Computed values

Compound; Symmetry; Theory; Unit-cell volume (Z = 2) [Å³]
SnPb5Si2; Amm2; HISS; 539.9